Computed values

According to r2SCAN+rVV10, Bi₂WO₄(TeO₃)₂ in C2/c has a mdh* of 2.0 m_0, an effective DOS Nv (T = 300 K) of 6.9e+19 per cm³ and an energy separation between the two highest valence bands of 0.09 eV.
At the r2SCAN+rVV10 level, Ra(OH)2·H2O in Pmc21 shows a mdh* of 1.9 m_0, an effective DOS Nv (T = 300 K) of 6.8e+19 per cm³ and an energy separation between the two highest valence bands of 0.24 eV.